Calculated properties

I6Li3Na2Tl (C2/m, #12); r2SCAN+rVV10; shortest Li–I distance: 2.94 Å; shortest Na–I distance: 3.20 Å; shortest Tl–I distance: 3.35 Å
LaAcH6 (R-3m); r2SCAN; shortest La–H distance: 2.41 Å; distance between nearest hydrogen atoms: 2.42 Å; shortest Ac–H distance: 2.49 Å
AuMg4Pd7 (P-1, #2); r2SCAN; shortest Mg–Pd distance: 2.68 Å; shortest Mg–Au distance: 2.73 Å
BrGd3O8Si2 (Ima2, #46); r2SCAN; shortest Si–O distance: 1.61 Å; shortest Gd–O distance: 2.25 Å; shortest Gd–Br distance: 2.91 Å
YMg2Ni (Cmcm); r2SCAN; shortest Mg–Ni distance: 2.71 Å; shortest Y–Ni distance: 2.86 Å
BN (Fmm2, #42); r2SCAN+rVV10; shortest B–N distance: 1.44 Å
Sc2Pd2Sn (R-3m); r2SCAN; shortest Sc–Pd distance: 2.74 Å; shortest Pd–Sn distance: 2.89 Å
As2AuSb (C2/m, #12); r2SCAN; distance between nearest arsenic atoms: 2.47 Å; shortest Au–As distance: 2.64 Å; shortest Au–Sb distance: 2.89 Å
Ca3Rh2Sn7 (Cmmm, #65); r2SCAN; shortest Rh–Sn distance: 2.56 Å; shortest Ca–Sn distance: 3.28 Å
AgHg2NO5 (Pnma, #62); r2SCAN+rVV10; shortest N–O distance: 1.25 Å; shortest Hg–O distance: 2.03 Å; shortest Ag–O distance: 2.22 Å
SrAu2F12 (P-4m2); r2SCAN+rVV10; shortest Au–F distance: 1.89 Å; shortest Sr–F distance: 2.61 Å
O4STe (Ima2, #46); r2SCAN; shortest S–O distance: 1.52 Å; shortest Te–O distance: 1.90 Å